First-principles data

| Formula | Space group | Functional | Remark | Average altermagnetic spin splitting (HSE06) [eV] |
|---|---|---|---|---|
| orthorhombic ferrous bromide | Pnnm | a study of an altermagnet's splitting in HSE06 (with r2SCAN+rVV10's k-mesh correction) | from a coarse k-mesh | 0.083 |